Computed values

With LAK, we obtain for Sr3AsIBr2 [P4/mmm] a cell volume of 261.9 Å³ and a number of atoms in the cell of 7.